Computed values

formula & symmetry & system & theory & remark & result \\
\hline
orthorhombic LaSc₂Te₄ (lanthanum scandium telluride) & Cmcm & - & r2SCAN+rVV10 & - & interband ε2 (3 eV) 12; interband ε2 (5 eV) 9.1 \\
rhombohedral IOPaSe & R3m & - & r2SCAN shifted to the HSE06 gap+SOC & - & refractive index at long wavelengths 2.96; electronic permittivity 8.79; refractive index at 589 nm 3.42; birefringence at long wavelengths 0.187; birefringence at 589 nm 0.303; onset of direct absorption at 1 per μm 1.27 eV \\
monoclinic La₂PtSi₂ (lanthanum platinum silicide) & C2/m & - & r²SCAN & - & formation energy -1.0 eV/atom \\
monoclinic NaCrHfTe₄ (sodium chromium hafnium telluride) & Cm & antiferromagnetic order between adjacent (110) planes & HSE & - & calculated band gap 0.6 eV \\
Cr5Se6S2 & P-3m1 & - & r²SCAN & - & calculated band gap 0.0 eV \\
amorphous SiC₈.₃N₀.₇ (mass density 3.096 g cm⁻³) & - & - & r2SCAN+rVV10 & a learned potential made the glass; the glass is under strong stress & harmonic heat capacity (500 K) 1.14 J/(g K); harmonic heat capacity (600 K) 1.29 J/(g K) \\
triclinic C₁₀H₁₀Cl₂N₂ & P1̄ & - & r2SCAN+SOC & - & valence spin splitting 0.00 meV; valence spin splitting coefficient α 0.00 eV Å; conduction spin splitting 0.00 meV; conduction spin splitting coefficient α 0.00 eV Å \\
hexagonal TiCoSi (titanium cobalt silicide) & P6̄2m & sheared by +0.75% between the [112̄0] and [0001] axes & GGA-PBEsol & - & density of states within about 0.2 eV of the Fermi level 0.723 states/eV per atom; energy relative to the unstrained cell 0.291 meV/atom; shear stress 1.007 GPa \\
Ba2BiSbO6 & C2/m & Ba on Bi's site & HSE & - & transition level above valence band (0/-1) 0.01 eV; transition level below conduction band (0/-1) 2.80 eV \\
PbGe4C & P3m1 & - & r²SCAN & - & density of states within about 0.2 eV of the Fermi level 0.236 states/eV per atom \\
monoclinic Al₂Cu₂SeTe₃ (0 0 1) surface & C2 & Te-terminated, with Al beneath, from the bulk band edges & r2SCAN+rVV10 & - & surface electron affinity 3.7 eV \\
BaZnBi3 & Pmn21 & - & r2SCAN+rVV10 & - & electrons per atom (filled shells, Ba 5p) 6.0; band centre from the Fermi level (filled shells, Ba 5p) -14.27 eV; electrons per atom (filled shells, Zn 3d) 10; band centre from the Fermi level (filled shells, Zn 3d) -7.68 eV; electrons per atom (filled shells, Bi 6s) 1.9; band centre from the Fermi level (filled shells, Bi 6s) -11.01 eV \\